BaSrMgS$_{2}$I$_{2}$ (I4mm, no. 107) by DFT (r2SCAN) => unit cell volume 432.9 Å³, number of atoms in the cell 14, volume per atom 30.92 Å³
K$_{5}$Na$_{3}$Cl$_{8}$ (R$\bar{3}$m, no. 166) by r2SCAN+rVV10 => unit cell volume (hexagonal axes) 1295 Å³, number of formula units Z 3
Sc$_{3}$GeC (Pm$\bar{3}$m, no. 221) by DFT (PBEsol) => unit cell volume (Z = 1) 84.95 Å³
CaSnZr2Se6 (P4/mmm) by SevenNet-l3i5 (machine-learned potential) => unit cell volume 289.6 Å³, number of formula units Z 1
Rh4PbAs (R-3m) by PET-OMat-S (machine-learned potential) => unit cell volume (hexagonal axes) 321.2 Å³, number of formula units Z 3, volume per atom 17.84 Å³
Ca$_{3}$PuTi$_{4}$O$_{12}$ (Pm, no. 6) by r2SCAN+U => unit cell volume 227.8 Å³, number of formula units Z 1
RbFe2Se3 (Cmcm) by r2SCAN+rVV10 => unit cell volume 621.8 Å³, number of atoms in the cell 24, volume per atom 25.91 Å³
tellurium (Pm$\bar{3}$m, no. 221) by hybrid DFT (HSE06) => unit cell volume (1 atom) 31.54 Å³
FeCo$_{5}$Ga$_{4}$ (R$\bar{3}$m, no. 166) by DFT (r2SCAN) => unit cell volume (hexagonal axes, 30 atoms) 347.7 Å³, volume per atom 11.59 Å³
MgMo2Pt3 (P4/mmm) by DFT (r2SCAN) => unit cell volume (6 atoms) 91.50 Å³, volume per atom 15.25 Å³
Si$_{7}$C (P$\bar{4}$3m, no. 215) by GFN1-xTB (tight binding) => unit cell volume 151.1 Å³, number of atoms in the cell 8
3R graphite (carbon) by DFT (LDA) => unit cell volume (hexagonal axes, 6 atoms) 51.52 Å³